Calculated properties

| crystal | symmetry | system | theory | result |
|---|---|---|---|---|
| cubic K2SiF6 | - | - | DFT-r2SCAN | number of 3p electrons per potassium atom in filled states 6.0; occupied K 3p band centre relative to the VBM -9.13 eV; number of 3p electrons per silicon atom in filled states 0.6; occupied Si 3p band centre relative to the VBM -3.73 eV; number of 2p electrons per fluorine atom in filled states 5.7; occupied F 2p band centre relative to the VBM -1.67 eV |
| PbGe9 | R3m, no. 160 | - | MACE-MPA-0 (machine-learned potential) | heat of formation 0.08 eV/atom |
| BaAgF4 | I4/mcm, no. 140 | - | DFT-r2SCAN | magnetization M 0.00 μ_B/atom |
| Pd2MnSi | Cmcm, no. 63 | - | DFT-r2SCAN | g(EF) 0.27 per eV per atom |
| Zr3C2 | P-3m1 | - | rev-vdW-DF2 | volume per atom 15.5 A^3/atom |
| Pb3P2Se6 | P-3 | +2% uniaxial strain along [1-100] | SCAN0 | computed energy gap 2.05 eV |
| CuInSn2 | R3m, no. 160 | - | DFT-r2SCAN | number of 3d electrons per copper atom in filled states 9.7; occupied Cu 3d band centre relative to EF -3.54 eV; number of 5s electrons per indium atom in filled states 1.4; occupied In 5s band centre relative to EF -4.55 eV; number of 5p electrons per indium atom in filled states 1.6; occupied In 5p band centre relative to EF -3.66 eV |
| Nb2Co4Zn3 | C2/m, no. 12 | - | DFT-r2SCAN | elastic modulus c44 57.7 GPa; elastic modulus c55 60.3 GPa; elastic modulus c66 92.0 GPa; elastic modulus c15 32.1 GPa; elastic modulus c25 -36.2 GPa; elastic modulus c35 10.1 GPa |